Computed values

According to r²SCAN+rVV10, La-doped ZrO2 glass (24 cation % La) (remark: a learned potential made the glass) has a vibrational entropy S_vib at 300 K of 2.44 k_B per atom and a ZPE of 64.1 meV per atom.

At the DFT (r2SCAN) level, Ni4As3SeS4 (space group R3) shows an energy above the ground-state hull of 29 meV per atom, a cohesive energy of 3.82 eV per atom, a DOS(EF) of 0.31 per eV per atom, a bare electronic specific heat coefficient γ of 8.9 mJ/(mol K²) and a mass density of 5.90 g/cm3.

At the DFT (r2SCAN) level, Mg23Ga6 (space group Fm-3m) shows an energy above the ground-state hull of 58 meV per atom, a cohesive energy of 1.99 eV per atom, a DOS(EF) of 0.37 per eV per atom, a bare electronic specific heat coefficient γ of 25.5 mJ/(mol K²) and a mass density of 2.54 g/cm3.

At the PBEsol+DMFT level, the cobalt platinum germanide Co6PtGe4 (space group P3m1, no. 156) (+3% isotropic strain within the (0001) plane) shows a Sommerfeld constant of 69.33 mJ/(mol K²).

At the r²SCAN+rVV10 level, alpha-N (space group Pa-3, no. 205) shows a vib. entropy (50 K) of 1.56 k_B per atom, a vib. entropy (100 K) of 3.05 k_B per atom, a vib. entropy (200 K) of 4.73 k_B per atom, a vib. entropy (298 K) of 5.71 k_B per atom, a vib. entropy (600 K) of 7.47 k_B per atom and a vib. entropy (1000 K) of 8.80 k_B per atom.

At the PBEsol+DMFT level, LaPtNiSn intermetallic (space group R3m, no. 160) shows a Sommerfeld constant of 6.864 mJ/(mol K²).

According to PBEsol+DMFT, Co4Pd3Ru (space group Immm) has a Sommerfeld constant of 186.80 mJ/(mol K²).

According to DFT (r2SCAN), Mn2Co2Ni2InGa (space group P-4m2, no. 115) has an energy above the ground-state hull of 41 meV per atom, a cohesive energy of 4.06 eV per atom, a DOS(EF) of 0.29 per eV per atom, a bare electronic specific heat coefficient γ of 5.44 mJ/(mol K²) and a mass density of 8.66 g/cm3.